Calculated properties

According to r²SCAN+rVV10, I4/mmm ZrH2(101) on Cmc21 Y3GaO6(110) (remark: this method failed a lab check: work of separation) has a separation work of 1.32 J m⁻².
According to r²SCAN+rVV10, NbRu(101) (P4/mmm) on WP2(010) (Cmc21) has a separation work of 3.04 J m⁻², a d_min (film–substrate) of 2.28 angstrom and a contact potential difference of -0.51 eV.
According to r²SCAN+rVV10, SrSn(001) (Cmcm) on BaGeF6(11-20) (R-3m) (remark: this method failed a lab check: work of separation) has a separation work of 0.403 J m⁻².
According to r²SCAN+rVV10, K(100) (Im-3m) on YTaO4(001) (P2/c) (remark: this method failed a lab check: work of separation) has a separation work of 0.43 J m⁻².
At the r²SCAN+rVV10 level, Cmce Ga(111) on P63/mmc Ta4AlC3(0001) shows a separation work of 3.34 J m⁻², a d_min (film–substrate) of 2.70 angstrom and a contact potential difference of -0.459 eV.
At the r²SCAN+rVV10 level, Ho(10-10) (P63/mmc) on PdGe(101) (Pnma), lattice match 3 shows a separation work of 3.38 J m⁻², a d_min (film–substrate) of 2.86 angstrom and a contact potential difference of -1.22 eV.
At the r²SCAN+rVV10 level, Ag(001) on MoN(10−10) (δ-MoN structure) shows an ideal work of separation (W_sep) of 1.48 J m⁻², a work of adhesion Wad (at most 2γ_metal) of 1.48 J m⁻², a contact angle (CA) of 81.9 degrees and an interface spacing of 2.05 angstrom.
At the r²SCAN+rVV10 level, MgF2(101) (P42/mnm) on TiO2(101) (P42/mnm), lattice match 3 shows a separation work of 2.20 J m⁻², a d_min (film–substrate) of 2.04 angstrom and an interfacial dipole energy of 0.129 eV.
According to r²SCAN+rVV10, GaPO4(0001) (P3121) on Ga2O3(0001) (R-3c) has a separation work of 2.35 J m⁻², a d_min (film–substrate) of 1.81 angstrom and an interfacial dipole energy of 2.19 eV.
According to r²SCAN+rVV10, ScS(100) (Fm-3m) on LaPd3(100) (Pm-3m) has a separation work of 2.17 J m⁻², a d_min (film–substrate) of 2.49 angstrom and a contact potential difference of -2.18 eV.
According to r²SCAN+rVV10, LuMg(111) (Pm-3m) on MoTe2(0001) (P63/mmc) (remark: this method failed a lab check: work of separation) has a separation work of 1.06 J m⁻².
At the r²SCAN+rVV10 level, YCuS2(001) (Pnma) on InS(010) (Pnnm) shows a separation work of 0.55 J m⁻², a d_min (film–substrate) of 2.23 angstrom and an interfacial dipole energy of -0.74 eV.
According to r²SCAN+rVV10, V3B4(001) (Immm) on RbLuS2(0001) (R-3m), lattice match 3 (remark: this method failed a lab check: work of separation) has a separation work of 0.280 J m⁻².
At the r²SCAN+rVV10 level, HgF2(110) (Fm-3m) on GaAs(110) (F-43m) shows a separation work of 2.01 J m⁻² and a d_min (film–substrate) of 1.84 angstrom.
According to r²SCAN+rVV10, Rb2ZnCl4(001) (Pnma) on Te2SO7(010) (Pmn21) has a separation work of 0.22 J m⁻², a d_min (film–substrate) of 2.80 angstrom and an interfacial dipole energy of 0.07 eV.
At the r²SCAN+rVV10 level, Fm-3m K2O(110) on Pm-3m CsBr(110) shows a separation work of 0.613 J m⁻², a d_min (film–substrate) of 2.96 angstrom and an interfacial dipole energy of -0.828 eV.
At the r²SCAN+rVV10 level, C2/m TaAs2(20-1) on R32 Ni3Se2(10-11) shows a separation work of 1.21 J m⁻², a d_min (film–substrate) of 2.29 angstrom and a contact potential difference of 0.543 eV.
According to r²SCAN+rVV10, Cu(001) on Mo-ended Mo3Si(001) (A15 structure) has an ideal work of separation (W_sep) of 3.99 J m⁻², a work of adhesion Wad (at most 2γ_metal) of 3.99 J m⁻², a contact angle (CA) of 13 degrees and an interface spacing of 1.18 angstrom.
According to r²SCAN+rVV10, V(110) (Im-3m) on ZrO2(210) (Pca21), lattice match 2 (remark: this method failed a lab check: work of separation) has a separation work of 2.17 J m⁻².
At the r²SCAN+rVV10 level, AuZn(111) (Pm-3m) on Sb2Te3(0001) (R-3m) (remark: this method failed a lab check: work of separation) shows a separation work of 0.860 J m⁻².
At the r²SCAN+rVV10 level, P6/mmm ThNi2(0001) on P63/m Ca5P3O12F(11-20) (remark: this method failed a lab check: work of separation) shows a separation work of 0.82 J m⁻².
According to r²SCAN+rVV10, C2/c Li3TaO4(001) on P42/ncm AuI(001) has a separation work of 0.291 J m⁻², a d_min (film–substrate) of 3.28 angstrom and an interfacial dipole energy of 0.0962 eV.
According to r²SCAN+rVV10, CuAlSe2(101) (I-42d) on Ba2HfS4(110) (I4/mmm) has a separation work of 0.66 J m⁻², a d_min (film–substrate) of 2.18 angstrom and an interfacial dipole energy of 0.27 eV.
At the r²SCAN+rVV10 level, Mo5Si3(110) (I4/mcm) on SrMg2Bi2(0001) (P-3m1) (remark: this method failed a lab check: work of separation) shows a separation work of 1.60 J m⁻².